Pb₃SnSeSTe₂ (space group Pm), 2/2 SL | DFT (r2SCAN) | mean nearest-neighbour (NN) distance of selenium for a coordination number of 6: 3.105 Å | mean nearest-neighbour (NN) distance of sulfur for a coordination number of 6: 3.073 Å